1. Pt in place of Co at the interface of CoSi2(001) on Si0.5Ge0.5(001), 0.81×10¹⁴ per cm²: r2SCAN meta-GGA (remark: an idealized interface; this method failed its lab check) n-type SBH modulation by the interfacial dopant, relative to the undoped contact -0.06 eV
2. interstitial H at the NiSi(212)/Si(001) interface, 1.69 × 10¹⁴ atoms per square centimeter: r2SCAN meta-GGA (remark: a nearly equal site gives another shift; an idealized interface; this method failed its lab check) n-type SBH modulation by the interfacial dopant, relative to the undoped contact 0.03 eV
3. Er_Ti at the C49-TiSi2(010)/Si0.5Ge0.5(001) interface, 1.62 × 10¹⁴ atoms per square centimeter: HSE06 hybrid DFT (remark: a coarse k-mesh; an idealized interface; the same calculation in r2SCAN failed its lab check) n-type SBH modulation by the interfacial dopant, relative to the undoped contact -0.06 eV
4. interstitial Cl at the WSi2(110)/Si(111) interface, 0.49 × 10¹⁴ atoms per square centimeter: r2SCAN meta-GGA (remark: another sort of site lies lower; an idealized interface; this method failed its lab check) n-type SBH modulation by the interfacial dopant, relative to the undoped contact 0.00 eV